DFT results

1. NO2F (space group P21/c): r²SCAN+rVV10 CBM effective mass 5.20 m_0
2. CH2N5Rb (space group Pnma): r²SCAN+rVV10 CBM effective mass 9.40 m_0
3. TiHSeBr (space group No. 160): r²SCAN+rVV10 CBM effective mass 1.40 m_0
4. AlLiSiGeO₆ (space group No. 3), under biaxial strain of +0.5% in the (010) plane: LAK CBM effective mass 0.51 m_0
5. SrAg2S2 (space group I4/mmm): DFT-PBEsol CBM effective mass 0.14 m_0
6. CsLiSrCl4 (space group P21/m): r²SCAN+rVV10 CBM effective mass 0.46 m_0
7. LiPO2F2 (space group C2/c): DFT-r2SCAN CBM effective mass 0.67 m_0
8. lanthanum diarsenide (space group No. 9): DFT-r2SCAN CBM effective mass 0.59 m_0
9. beta-SnS (space group Cmcm), -2% biaxial strain in the (010) plane: DFT-HSE06 CBM effective mass 0.26 m_0; vs observed: unstrained SnS (Pnma): electron mass 0.45 m_e (density-of-states, approximate)
10. PaNa₂Se₃ (space group No. 12): r²SCAN+rVV10 CBM effective mass 9.80 m_0
11. Rb2GeClBr5 (space group I4mm), +0.8% biaxial strain in the (001) plane: DFT-r2SCAN CBM effective mass 0.40 m_0
12. Cs2SnI5Cl (space group I4mm): r²SCAN+rVV10 CBM effective mass 0.27 m_0